{"compound": "orthorhombic Rb2YHfO3N", "space_group": "Cmce, #64", "method": "r2SCAN+rVV10", "density ρ [g cm⁻³]": 6.46, "decomposition energy (negative if stable) [meV/atom]": 53, "E_coh [eV atom⁻¹]": 5.80}